## cubic BAs(110)/orthorhombic Sr2Ta2O7(010) junction
r²SCAN+rVV10 results
interfacial work of separation: 0.36 J/m2
shortest distance across the interface: 3.01 Å
interface dipole barrier: -0.31 eV

## tetragonal BaHfN2(001)/trigonal Se(10-10) junction
r²SCAN+rVV10 results
interfacial work of separation: 0.96 J/m2
shortest distance across the interface: 1.85 Å
interface dipole barrier: -2.62 eV

## hexagonal MoTe2(0001)/tetragonal AlInAs2(001) [zincblende (100)] junction
r²SCAN+rVV10 results
interfacial work of separation: 0.336 J/m2
shortest distance across the interface: 3.21 Å
interface dipole barrier: -0.366 eV

## rhombohedral CaCN2(01-12)/orthorhombic SiSe2(110) junction
r²SCAN+rVV10 results
interfacial work of separation: 0.242 J/m2
shortest distance across the interface: 3.13 Å
interface dipole barrier: 0.00533 eV

## Pnma MoO3(100) on P-3m1 SrMg2N2(0001)
r²SCAN+rVV10 results
interfacial work of separation: 1.24 J/m2
shortest distance across the interface: 2.00 Å
interface dipole barrier: 3.55 eV

## tetragonal Nb4N5(001)/hexagonal AlN(10-10) junction
r²SCAN+rVV10 results
remark: this method failed a lab check: work of separation
interfacial work of separation: 1.89 J/m2

## cubic AuZn(100)/tetragonal TlAlF4(001) junction
r²SCAN+rVV10 results
remark: this method failed a lab check: work of separation
interfacial work of separation: 0.411 J/m2

## hexagonal MoTe2(0001)/t-ZrO2(101) junction
r²SCAN+rVV10 results
interfacial work of separation: 0.514 J/m2
shortest distance across the interface: 3.26 Å
interface dipole barrier: -0.504 eV

## P63/mmc NbSe2(0001) on I-43d Bi4Si3O12(110)
r²SCAN+rVV10 results
remark: this method failed a lab check: work of separation
interfacial work of separation: 0.301 J/m2

## Pm-3m TiRe(100) on Pa-3 PdAs2(100)
r²SCAN+rVV10 results
interfacial work of separation: 3.77 J/m2
shortest distance across the interface: 2.40 Å
work function difference (TiRe minus PdAs2): -0.42 eV

## hexagonal Mg(0001)/cubic Li2Se(111) junction
r²SCAN+rVV10 results
remark: this method failed a lab check: work of separation
interfacial work of separation: 0.309 J/m2

## Pnma TlF3(010) on P63/mmc BaAgP(10-12)
r²SCAN+rVV10 results
interfacial work of separation: 2.26 J/m2
shortest distance across the interface: 2.35 Å